Ba2 Cd1 O6 U1 (space group No. 225), electron carriers
functional: r2SCAN + spin-orbit coupling
remark: The undoped crystal's own electrons and holes change the coefficient by 10 μV/K or more up to 10¹⁹ per cm³ at 900 K, and the second set's often at heavier doping and lower temperature too. Those values, of which some even have their sign reversed, hang on the gap, and on giving electrons and holes the same relaxation time. r2SCAN usually makes a gap too narrow. HSE06 gives these bands a gap of 3.32 eV; The electrons are so heavy that they may hop rather than move in bands, which the calculation assumes
(PF/τ)_max (300 K): 0.15 ×10¹⁰ W/(m K² s)
(PF/τ)_max (600 K): 0.076 ×10¹⁰ W/(m K² s)
(PF/τ)_max (900 K): 0.051 ×10¹⁰ W/(m K² s)

marcasite-type FeSe2 (space group Pnnm)
functional: rev-vdW-DF2
elastic stiffness constant C33: 241 GPa
elastic stiffness constant C44: 71.8 GPa
elastic stiffness constant C66: 118 GPa

Hf1 In1 Zr1 (space group No. 129), -1.2% biaxial strain parallel to (110)
functional: PET-OMat-S (machine-learned potential)
cell volume per atom: 23.0 A^3/atom

TiCu3P2 (space group P21/c)
functional: r2SCAN+rVV10
density ρ: 6.37 g/cm3
decomposition energy ΔEd (compound minus competing phases): 109 meV/atom
cohesive energy per atom: 4.47 eV/atom
DOS at the Fermi level: 0.35 per eV per atom